DFT results

Ba2ZnTeO6 (space group R-3m) by r2SCAN → cell volume (hexagonal axes, Z = 6) 846.6 Å³, volume per atom 14.11 Å³
GdRh5In4 (space group P4/m) by r2SCAN → cell volume 171.6 Å³, number of atoms in the cell 10
ordered Ga0.4Al0.6As (space group R3m) by r²SCAN+D3(BJ) → cell volume (hexagonal axes) 675.6 Å³, number of atoms in the cell 30
CoAu2Ga6 (space group Immm) by r2SCAN → cell volume (18 atoms) 311.2 Å³, volume per atom 17.29 Å³